First-principles data

Formula & Space group & Functional & Result \\
\hline
MoK$_{2}$Cl$_{4}$Br$_{2}$ & C2/m & r2SCAN & unit-cell volume 518.6 Å³; number of atoms in the cell 18; volume per atom 28.81 Å³ \\
BiRhSb & P2$_{1}$/c & r2SCAN & volume of the conventional unit cell (Z = 4) 281.3 Å³; volume per atom 23.44 Å³ \\
orthorhombic AgCNS & Pnnm & PBEsol & unit-cell volume 313.2 Å³; number of atoms in the cell 16 \\
Ga$_{2}$S$_{3}$ & R$\bar{3}$ & PET-MAD-S 1.6 (machine-learned potential) & unit cell volume (hexagonal axes) 561.1 Å³; number of atoms in the cell 30 \\